Computed values

We ran r²SCAN and HSE06 on rhombohedral Mg3IrO6 (R-3, No. 148) and found that its electronic permittivity is 5.08, its ionic permittivity is 10.1, its refractive index is 2.25, its birefringence is 0.074, its reflectance below the gap is 0.149 and its electronic polarisability is 14.9 Å³ per formula unit.
We ran hybrid DFT (HSE06) on Y4SbAs3 (Cmmm) and found that its calculated band gap with spin-orbit coupling is 0.00 eV.
We ran DFT (r2SCAN) on ZrAu2Zn8 (Immm) and found that its unscreened plasma energy of free electrons is 4.03 eV, its least unscreened plasma energy over polarisations is 3.01 eV, its lowest plasmon is 12.45 eV, its plasmonic quality −ε1/ε2 at 633 nm is 0.08, its sunlight absorbed by an opaque piece is 36 % and its daylight through a 10 nm film is 15 %.
We ran HSE06+D3(BJ) on Ga4Al4TeSe7 (P3m1) (+2% uniaxial strain along [11-20]) and found that its calculated band gap is 1.09 eV.
We ran the Bethe-Salpeter equation (on r²SCAN's bands) on cubic InTaF6 (Fm-3m, No. 225) and found that its binding energy of the lowest singlet exciton by the Bethe-Salpeter equation is 1.628 eV, its height of the lowest singlet exciton above the lowest triplet is 991.5 meV, its best-polarised oscillator strength of the first bright exciton is 0.2 per nm³, its total oscillator strength of the first bright exciton is 0.22 per nm³, its separation of the lowest singlet from the first that isn't dark is 0.000 meV and its height of the first bright exciton above the lowest singlet is 0.000 meV.
We ran r²SCAN+rVV10 on rhombohedral chromium silicon tritelluride (CrSiTe3) (R-3, No. 148) (at 600 kelvin) and found that its median speed (heat carriers along the best direction) is 1.8 km/s and its median lifetime (heat carriers along the best direction) is 20 ps.
When In4NAs3 (R3m) (-2.4% biaxial strain in the (0001) plane, other dimensions held) is calculated with hybrid DFT (HSE06), the density of states within about 0.2 eV of the Fermi level is 0.063 states/eV per atom, the energy relative to the unstrained cell is 14.23 meV/atom and the mean in-plane stress, positive in tension is -3.986 GPa.
We ran r²SCAN+rVV10 on triclinic C26H26O8 (P-1, No. 2) and found that its energy above hull is 181 meV/atom, its cohesive energy is 5.03 eV/atom and its density is 1.44 g/cm³.
When Mg2Al2S2Se3 (P-3m1) is calculated with HSE06+D3, the volume is 22.0 Å³/atom.
We ran DFT (r2SCAN) on TiIrZn2 (Pmmn) and found that its reflectance (450 nm) is 51 %, its reflectance (550 nm) is 53 %, its reflectance (633 nm) is 60 % and its reflectance (650 nm) is 60 %.
We ran r²SCAN+rVV10 on a-Zr0.5Bi0.39Nb0.11O1.86 (remark: a learned potential made the glass) and found that its density is 6.74 g/cm³.
When AgLaOS(001) deposited on MoSe2(0001), fit 2 is calculated with r²SCAN+rVV10 with HSE06 band edges, the valence offset (film less substrate) is 0.515 eV and the conduction offset (film less substrate) is 1.51 eV.
We ran DFT (r2SCAN) on rhombohedral lithium nitrate (LiNO3) (R-3c, No. 167) (at 300 kelvin) and found that its isochoric heat capacity is 2.77 MJ/(m³ K).
We ran DFT (r2SCAN) on orthorhombic TbRuB2 (Pnma, No. 62) and found that its reflectance (450 nm) is 42 %, its reflectance (550 nm) is 51 %, its reflectance (633 nm) is 52 % and its reflectance (650 nm) is 52 %.
When triclinic C28H24CoN4O10 (P-1, No. 2) is calculated with r²SCAN+rVV10, the elastic constant (C44) is 14.9 GPa, the elastic constant (C55) is 16.8 GPa, the elastic constant (C66) is 6.2 GPa, the elastic constant (C14) is -2.1 GPa, the elastic constant (C15) is -7.4 GPa and the elastic constant (C16) is 1.0 GPa.
When tetragonal CoGaRhO4 (P4_122, No. 91) is calculated with r²SCAN+U, the electron density of states mass is 2.8 m_e, the effective density of conduction states at 300 K is 1.2e+20 per cm³, the distance to the next conduction band of its spin is 0.00 eV, the hole mass is 5.3 m_e, the hole density of states mass is 7.8 m_e and the effective density of valence states at 300 K is 5.4e+20 per cm³.
When monoclinic Co3PtCu4 (P2/m, No. 10) (-1.6% equibiaxial strain in (001)) is calculated with PET-OMat-S (machine-learned potential), the energy relative to the unstrained cell is 3.137 meV/atom and the mean in-plane stress, positive in tension is -2.728 GPa.
We ran DFT (r2SCAN) on monoclinic PtAuGe3 (C2/m, No. 12) and found that its states at the Fermi level is 0.35 per eV per atom.
We ran r²SCAN+SOC on electrons in trigonal Sr2CaS3 (P-3m1, No. 164) and found that its Seebeck coefficient at 600 K (doping 1e+18 per cm³) is -589 μV/K, its Seebeck coefficient at 600 K (doping 1e+19 per cm³) is -391 μV/K, its Seebeck coefficient at 600 K (doping 1e+20 per cm³) is -202 μV/K and its Seebeck coefficient at 600 K (doping 1e+21 per cm³) is -63 μV/K.
We ran mBEEF on tetragonal Ta2Sn (I4/mmm, No. 139) and found that its calculated band gap is 0.00 eV.
We ran DFT (r2SCAN) on rhombohedral MgPd4Ga3 (R3, No. 146) and found that its mean Bader charge (Mg) is 1.61 e, its mean Bader charge (Pd) is -0.74 e and its mean Bader charge (Ga) is 0.45 e.
We ran r²SCAN+rVV10 on monoclinic Rb2Cr2UTe6 (C2/m, No. 12) and found that its energy above hull is 31 meV/atom, its cohesive energy is 3.59 eV/atom, its density is 5.55 g/cm³ and its formation energy with spin-orbit coupling is -0.843 eV/atom.
We ran DFT (r2SCAN) on tetragonal MgHf2Zr (P4/mmm, No. 123) and found that its states at Fermi level with spin-orbit coupling is 0.94 per eV per atom and its cohesive energy with spin-orbit coupling is 4.76 eV/atom.
When tetragonal Pt4Cu (I4/m, No. 87) is calculated with DFT (r2SCAN), the volume is 14.6 Å³/atom.
We ran DFT (r2SCAN) on tetragonal vanadium mononitride (VN) (I4_1md, No. 109) (at 300 kelvin) and found that its lattice thermal conductivity within one 100 nm grain (a) is 69 W/(m K), its lattice thermal conductivity within one 100 nm grain (b) is 69 W/(m K) and its lattice thermal conductivity within one 100 nm grain (c) is 44 W/(m K).
We ran r²SCAN shifted to the HSE06 gap on rhombohedral Na9ScMo6O24 (R-3, No. 148) and found that its onset of direct absorption at 1 per μm is 5.74 eV, its calculated onset above band gap is 0.02 eV, its onset of direct absorption at 10 per μm is 5.83 eV, its direct absorption at 589 nm is 0.00 per μm and its efficiency of an ideal solar cell 0.5 μm thick by direct absorption is 0.0 %.
We ran DFT (r2SCAN) on tetragonal ZrGeSb (P4/nmm, No. 129) and found that its field gradient Vzz (Zr) is -1.52 ×10²¹ V/m², its field gradient's asymmetry (Zr) is 0.00, its quadrupole coupling size (Zr) is 6.49 MHz, its highest NQR line (Zr) is 1.95 MHz, its field gradient Vzz (Ge) is -17.3 ×10²¹ V/m² and its field gradient's asymmetry (Ge) is 0.00.
We ran BEEF-vdW on monoclinic InAlTe3 (C2/m, No. 12) and found that its energy of formation is -0.30 eV/atom.
When rhombohedral Rh3IrB3 (R-3, No. 148) is calculated with DFT (r2SCAN), the states at Fermi level with spin-orbit coupling is 0.44 per eV per atom and the cohesive energy with spin-orbit coupling is 6.12 eV/atom.
When orthorhombic TaVMo (Imma, No. 74) (+3.6% [010]/[001] shear strain) is calculated with hybrid DFT (HSE06), the density of states within about 0.2 eV of the Fermi level is 0.359 states/eV per atom, the energy relative to the unstrained cell is 5.713 meV/atom and the shear stress is 3.233 GPa.
When Ti3AlC2(0001)/PbSe(100) is calculated with r²SCAN+rVV10 (remark: this method failed a lab check: work of separation), the work of separation is 3.03 J/m².
We ran DFT (r2SCAN) on rhombohedral K3TeO3F3 (R3, No. 146) and found that its bulk over shear modulus is 2.17, its longitudinal sound speed is 4.19 km/s, its transverse sound speed is 2.24 km/s, its mean sound speed is 2.50 km/s, its Debye temperature is 289 K and its minimum lattice thermal conductivity is 0.73 W/(m K).